Simulation summary

We ran MACE-MPA-0 (machine-learned potential) on W2MnSi (Fm-3m) (remark: not the ground state) and found that its cell volume is 219.4 Å³ and its number of atoms in the cell is 16.
We ran rev-vdW-DF2 on PtReSe2Te2 (Pm) and found that its conventional cell volume (6 atoms) is 138.2 Å³.
When BeCd4Se3Te2 (Imm2) is calculated with DFT (r2SCAN), the cell volume (20 atoms) is 573.4 Å³ and the volume per atom is 28.67 Å³.
We ran AM05 on CsInS2 (R-3m, no. 166) and found that its volume of the unit cell (hexagonal axes, Z = 3) is 322.2 Å³ and its volume per atom is 26.85 Å³.
When HfS2 (R-3m, no. 166) is calculated with optB88-vdW, the unit cell volume (hexagonal axes, 9 atoms) is 200.5 Å³.
We ran rev-vdW-DF2 on SnReTe4 (P-6m2, no. 187) and found that its volume of the unit cell is 170.0 Å³ and its number of atoms in the cell is 6.
When Cs2HfPCl (P-6m2, no. 187) is calculated with PET-OMat-S (machine-learned potential), the unit-cell volume (5 atoms) is 199.6 Å³.
When BaBi2O4 (C2/m, no. 12) is calculated with HSE06+D3(BJ), the unit cell volume is 510.8 Å³ and the number of formula units Z is 4.
We ran r2SCAN+SOC on TiMoZn4 (P4/mmm) and found that its conventional cell volume is 86.59 Å³, its number of atoms in the cell is 6 and its volume per atom is 14.43 Å³.
When CdHg5S4Te2 (P3m1, no. 156) is calculated with DFT (r2SCAN), the unit cell volume (12 atoms) is 346.8 Å³ and the volume per atom is 28.90 Å³.
When Al2B2N3As (P-6m2, no. 187) is calculated with r2SCAN+rVV10, the volume of the conventional unit cell is 127.2 Å³ and the number of formula units Z is 1.
When BiSO (I4/mmm, no. 139) is calculated with DFT (r2SCAN), the volume of the unit cell is 226.9 Å³, the number of formula units Z is 4 and the volume per atom is 18.91 Å³.
When FeVSb2O8 (Pmm2) is calculated with r2SCAN+U, the unit cell volume is 265.4 Å³ and the number of atoms in the cell is 24.
We ran SCAN on MnSi2 (Fm-3m, no. 225) and found that its conventional cell volume is 169.0 Å³ and its number of atoms in the cell is 12.
When Sr2CuO2Cl2 (I4/mmm, no. 139) is calculated with RPBE (remark: it relaxed far from the starting structure), the cell volume (14 atoms) is 315.8 Å³.
We ran DFT (r2SCAN) on Nb2ReNi9 (C2/m, no. 12) and found that its conventional cell volume (Z = 2) is 283.7 Å³.